First-principles data

compound & space group & method & result \\
\hline
CaSnSe₂ & R3̄m, no. 166 & MACE-MPA-0 (machine-learned potential) & conventional cell volume (hexagonal axes) 334.6 Å³; number of atoms in the cell 12 \\
Cs₂MgCdSb₂ & P4̄m2, no. 115 & DFT-r2SCAN & conventional cell volume 221.0 Å³; number of formula units Z 1 \\
MgTiN₂ & I4̄2d, no. 122 & DFT-r2SCAN & volume of the conventional unit cell (16 atoms) 199.7 Å³ \\
Y₃Ir₂Ga & P4/mmm, no. 123 & DFT-r2SCAN & unit cell volume (6 atoms) 125.3 Å³ \\
ScAgSb₂ & P4/nmm, no. 129 & DFT-PBEsol & conventional cell volume 174.2 Å³; number of formula units Z 2 \\
B₂NAs & P3̄m1, no. 164 & GFN1-xTB (tight binding) & unit cell volume 40.48 Å³; number of formula units Z 1; volume per atom 10.12 Å³ \\
Nb₂Si & I4/mcm, no. 140 & DFT-PBEsol & volume of the conventional unit cell (Z = 4) 191.9 Å³; volume per atom 15.99 Å³ \\
InSnCrCl6 & P3 & rVV10 & unit cell volume (Z = 1) 228.0 Å³ \\